First-principles data

Within mTASK, Al$_{7}$P$_{5}$As$_{2}$ (R3m) is found to have a calculated min. direct gap of 3.441 eV.

Within r2SCAN, yttrium tungsten nitride (YWN$_{3}$) (Pm) is found to have a calculated min. direct gap of 1.224 eV.

Within HSE06, double perovskite AgCs$_{2}$SbBr$_{6}$ (Fm-3m) is found to have a calculated min. direct gap of 2.692 eV.

Within r²SCANh, Br (Cmce) (1 GPa) is found to have a calculated min. direct gap of 2.660 eV.

W2CrSe4Te2 (P3m1) (-1.2% uniaxial strain along [0001]) was studied in GW (G0W0@HSE06) (remark: not the ground state; doubtful: the differences between the cells may be largely numerical noise or rounding), where its calculated min. direct gap equals 0.880 eV.

Within HSE06, calcium vanadium oxide (Ca$_{3}$V$_{2}$O$_{8}$) (C2/m) is found to have a calculated min. direct gap of 5.223 eV. As measured, Ca3V2O8 (R3c) has an optical gap of 3.5 eV (fundamental absorption boundary, optical absorption).

Within RS-DDH, cesium silver gold chloride (Cs$_{3}$Ag$_{2}$AuCl$_{6}$) (C2/m) is found to have a calculated min. direct gap of 7.276 eV.

Within HSE06, beryllium copper bromide (BeCu$_{2}$Br$_{4}$) (I-42m) is found to have a calculated min. direct gap of 3.616 eV.

Within HSE06, tetragonal BaO$_{2}$ (uniaxial strain ∥ [001]: -0.75%) is found to have a calculated min. direct gap of 3.718 eV.

ordered Mg$_{0.25}$Cd$_{0.5}$Zn$_{0.25}$Te (R3m) was studied in HSE06, where its calculated min. direct gap equals 1.780 eV.

Within r2SCAN, MgBa$_{2}$B$_{2}$O$_{6}$ (R-3m) is found to have a calculated min. direct gap of 5.623 eV.

Within r2SCAN, sodium indium chloride (NaIn$_{2}$Cl$_{3}$) (Immm) is found to have a calculated min. direct gap of 1.720 eV.